* W3MoSi8 in No. 12: MACE-MPA-0 (machine-learned potential) unit-cell volume 324.5 Å³, number of atoms in the cell 24
* In3GaSc2P6 in No. 21: PBEsol unit-cell volume 588.5 Å³, number of formula units Z 2
* SiPtO4 in No. 109: LDA unit-cell volume (24 atoms) 217.8 Å³
* Fe3V3Mo2O18 in No. 143: r2SCAN+U unit-cell volume 475.5 Å³, number of atoms in the cell 26